Calculated properties

CoRh (001) surface (C2/m), 12.9 Å film by r2SCAN → density of states within about 0.2 eV of the Fermi energy 0.960 states/eV per atom, spin polarization around the Fermi energy -49.68 %, largest atomic spin magnetic moment 2.168 Bohr magnetons
Al2Pd (I4/mmm) by PBEsol → density of states within about 0.2 eV of the Fermi energy 0.220 states/eV per atom, average vF 10.07 10⁵ m/s, energy difference ΔE with respect to the Fm-3m phase 13.00 meV per atom
NiTeZn (F-43m) by WC → density of states within about 0.2 eV of the Fermi energy 0.292 states/eV per atom, average vF 5.467 10⁵ m/s
Bi3GaIn2 (I-4m2), on the lattice of In2GaSb3 by LDA → density of states within about 0.2 eV of the Fermi energy 0.066 states/eV per atom
CrTi2 (Cmcm) by HSE06 → density of states within about 0.2 eV of the Fermi energy 0.863 states/eV per atom
C5Nb2Si3 (R3m) by rev-vdW-DF2 → density of states within about 0.2 eV of the Fermi energy 0.430 states/eV per atom
CaCuO2 (P4/mmm) by rev-vdW-DF2 → density of states within about 0.2 eV of the Fermi energy 0.180 states/eV per atom, average vF 6.640 10⁵ m/s
CoMg2Sn (P63/mmc) by mTASK → density of states within about 0.2 eV of the Fermi energy 0.514 states/eV per atom
AuBaNiSn2 (100) surface (P4/nmm), 4.7 Å film by LDA (remark: doubtful) → density of states within about 0.2 eV of the Fermi energy 0.517 states/eV per atom
AuPdSb2Yb2 (P-4m2) by mBEEF → density of states within about 0.2 eV of the Fermi energy 0.444 states/eV per atom
SbSc4Te3 (100) surface (I4/mmm), 8.7 Å film by HISS → density of states within about 0.2 eV of the Fermi energy 0.462 states/eV per atom
AgBaMg (100) surface (I4/mmm), 7.1 Å film by PBEsol+D3(BJ) → density of states within about 0.2 eV of the Fermi energy 0.733 states/eV per atom
Pt2RhSn (P4/mmm) by MVS → density of states within about 0.2 eV of the Fermi energy 0.770 states/eV per atom, average vF 2.993 10⁵ m/s
ZrTa2WC4 (I-4m2), (100) surface, 11.2 Å film by BEEF-vdW → density of states within about 0.2 eV of the Fermi energy 0.332 states/eV per atom
Al2AuGaLa (Imm2) by PBEsol → density of states within about 0.2 eV of the Fermi energy 0.258 states/eV per atom, GH 47.01 GPa, Young's modulus (Voigt–Reuss–Hill average) 120.5 GPa, ħω_p (directional average) 4.112 eV, ρ × λ (directional average) 21.92 10⁻¹⁶ Ω m², polycrystalline Poisson's ratio ν (Hill average) 0.282
AlInZr2 (P4/mmm), +1% biaxial strain in the (100) plane by TASK → density of states within about 0.2 eV of the Fermi energy 0.587 states/eV per atom, average vF 4.556 10⁵ m/s
Zn5Cu4 (I4/mmm), at 8 GPa by r²SCAN+D3(BJ) → density of states within about 0.2 eV of the Fermi energy 0.194 states/eV per atom
La2PtZn (Amm2) by LDA (VWN) → density of states within about 0.2 eV of the Fermi energy 0.973 states/eV per atom, average vF 2.625 10⁵ m/s
CSiW2 (Imm2) by PBEsol → density of states within about 0.2 eV of the Fermi energy 0.287 states/eV per atom, average vF 4.525 10⁵ m/s, GH 132.0 GPa, Young's modulus (Voigt–Reuss–Hill average) 335.3 GPa, polycrystalline Poisson's ratio ν (Hill average) 0.270, longitudinal sound velocity vl (polycrystalline) 5.574 km s⁻¹
Co4Ge4Sn2Y (100) surface (I-42m), 9.8 Å film by HSE06 → density of states within about 0.2 eV of the Fermi energy 0.202 states/eV per atom
Ba2CuPt (R3m) by r2SCAN → density of states within about 0.2 eV of the Fermi energy 0.833 states/eV per atom
Hf2SSeTe2 (Imm2) by PBEsol → density of states within about 0.2 eV of the Fermi energy 0.204 states/eV per atom, GH 18.48 GPa, Young's modulus (Voigt–Reuss–Hill average) 47.99 GPa, polycrystalline Poisson's ratio ν (Hill average) 0.298, longitudinal sound velocity vl (polycrystalline) 2.964 km s⁻¹, polycrystalline transverse sound velocity 1.589 km s⁻¹
GaZn2Zr (P63/mmc) by PBEsol → density of states within about 0.2 eV of the Fermi energy 0.610 states/eV per atom
HfPd4ScSi2 (Amm2) by PBEsol → density of states within about 0.2 eV of the Fermi energy 0.441 states/eV per atom, GH 73.04 GPa, Young's modulus (Voigt–Reuss–Hill average) 192.3 GPa, polycrystalline Poisson's ratio ν (Hill average) 0.316, longitudinal sound velocity vl (polycrystalline) 5.373 km s⁻¹, polycrystalline transverse sound velocity 2.785 km s⁻¹